DFT results

formula & symmetry & theory & remark & magnetic moment [μB per formula unit] \\
\hline
ZnSc6N4 & I4/mmm & r2SCAN & - & 0.00 \\
Sr2FeO3H & Immm & rVV10+U & another spin order may be lower & 4.99 \\
W$_3$VSe$_8$ & P$\bar{6}$m2 & MS0 & - & 1.00 \\
MnFe$_2$Sn$_3$ & Cmmm & PBEsol & - & 5.21 \\
LiTaNb2N4 & Pnnm & r2SCAN & - & 0.00 \\
LaCu2O4 & I41/a & PBEsol+SOC & other calculations of this phase find no net moment & 0.77 \\
NaTiSe$_2$ & C2/c & r2SCAN & another spin order may be lower & 1.0 \\
corundum Ir$_2$O$_3$ & - & r2SCAN & - & 0.00 \\
CsInTe$_2$ & I4/mcm & r²SCAN+rVV10 & - & 0.00 \\
TiTaCu$_2$ & P4/mmm & WC & - & 0.39 \\
La$_3$NiIr$_2$ & Pnma & r2SCAN & - & 0.00 \\
Nb$_8$Si & P$\bar{6}$2m & r2SCAN & - & 0.00 \\